{"formula": "La2ZrInO", "sg": "P4/mmm", "xc": "DFT-PBEsol", "unit cell volume (5 atoms) [Å³]": 114.2}
{"formula": "NpTiO5", "sg": "P2221", "xc": "r2SCAN+rVV10", "unit cell volume [Å³]": 183.0, "number of atoms in the cell": 14}
{"formula": "Li2TaPO6", "sg": "P4/m, No. 83", "xc": "DFT-PBE", "conventional cell volume [Å³]": 97.10, "number of atoms in the cell": 10, "volume per atom [Å³]": 9.710}
{"formula": "Cu2Al9", "sg": "P21/c", "xc": "DFT-r2SCAN", "cell volume (22 atoms) [Å³]": 339.9, "volume per atom [Å³]": 15.45}
{"formula": "beta′-MgAg", "xc": "DFT-PBEsol", "cell volume V (2 atoms) [Å³]": 35.39}
{"formula": "Ta3MoCo2", "sg": "Fmm2", "xc": "DFT-PBEsol", "volume of the conventional unit cell [Å³]": 352.8, "number of formula units Z": 4}
{"formula": "BaSeF6", "sg": "P1, No. 1", "xc": "DFT-r2SCAN", "unit cell volume [Å³]": 120.1, "number of atoms in the cell": 8, "volume per atom [Å³]": 15.01}
{"formula": "BaPt2Se3", "sg": "P41212, No. 92", "xc": "r2SCAN+rVV10", "unit cell volume [Å³]": 641.5, "number of atoms in the cell": 24}
{"formula": "Ba3Zn2Pb2Si2", "sg": "Cm", "xc": "DFT-HSE06", "volume of the unit cell (Z = 2) [Å³]": 550.6}
{"formula": "NiCu2GeP4", "sg": "P1", "xc": "r2SCAN+rVV10", "cell volume (Z = 10) [Å³]": 1238}
{"formula": "PdRu5Ge3", "sg": "Amm2, No. 38", "xc": "DFT-r2SCAN", "unit cell volume (18 atoms) [Å³]": 260.8}
{"formula": "TiMo", "sg": "Cmme, No. 67", "xc": "EAM (force field)", "cell volume [Å³]": 132.3, "number of atoms in the cell": 8}
{"formula": "BaNi4O8", "sg": "R-3m, No. 166", "xc": "r2SCAN+U", "unit-cell volume (hexagonal axes) [Å³]": 532.4, "number of formula units Z": 3}
{"formula": "Pd2CuSn", "sg": "P4/mmm, No. 123", "xc": "DFT (LDA)", "unit cell volume [Å³]": 58.79, "number of formula units Z": 1}
{"formula": "PbSnO2S", "sg": "P4/mmm, No. 123", "xc": "SevenNet-l3i5 (machine-learned potential)", "conventional cell volume (Z = 1) [Å³]": 87.02}
{"formula": "FrLi3S2", "sg": "P-3m1", "xc": "DFT-r2SCAN", "cell volume [Å³]": 202.2, "number of formula units Z": 1}
{"formula": "Ba2UO2(PO4)2", "sg": "C2/m, No. 12", "xc": "DFT-r2SCAN", "unit cell volume [Å³]": 470.4, "number of atoms in the cell": 30, "volume per atom [Å³]": 15.68}
{"formula": "Ag2BiSn", "sg": "P-6m2, No. 187", "xc": "DFT-PBE", "unit cell volume [Å³]": 96.90, "number of formula units Z": 1}
{"formula": "FrAuSe", "sg": "Cmcm", "xc": "PET-MAD-S 1.6 (machine-learned potential)", "remark": "doubtful: it relaxed to a cell whose proportions differ from the given one's by over 8%", "conventional cell volume (12 atoms) [Å³]": 465.4}
{"formula": "Er2NiSn6", "sg": "Cmmm", "xc": "DFT-r2SCAN", "unit cell volume (Z = 2) [Å³]": 426.8, "volume per atom [Å³]": 23.71}
{"formula": "graphite (C)", "sg": "P63/mmc, No. 194", "xc": "rev-vdW-DF2", "conventional cell volume (4 atoms) [Å³]": 35.04}
{"formula": "RbPSe6", "sg": "Pca21, No. 29", "xc": "RPBE", "remark": "it relaxed far from the starting structure", "volume of the unit cell [Å³]": 1382, "number of atoms in the cell": 32, "volume per atom [Å³]": 43.18}
{"formula": "C17H10F6N2NiOS2", "sg": "P-1", "xc": "r2SCAN+rVV10", "cell volume [Å³]": 856.4, "number of atoms in the cell": 78}
{"formula": "CsBrF6", "sg": "R-3, No. 148", "xc": "SevenNet-0 (machine-learned potential)", "unit cell volume (hexagonal axes, 24 atoms) [Å³]": 450.4}